DFT results

Formula  Method  Remark  Thermal conductivity (Allen-Feldman, 100 K) [W/(m K)]  Thermal conductivity (Allen-Feldman, 150 K) [W/(m K)]  Thermal conductivity (Allen-Feldman, 200 K) [W/(m K)]  Thermal conductivity (Allen-Feldman, 250 K) [W/(m K)]  Thermal conductivity (Allen-Feldman, 400 K) [W/(m K)]  Thermal conductivity (Allen-Feldman, 500 K) [W/(m K)]
glassy Ta₀.₉₁Hf₀.₀₉O₂.₄₅  r2SCAN+rVV10  a learned potential made the glass; this method failed its lab check; its conductivities tend to be low  0.358  0.480  0.568  0.633  0.746  0.784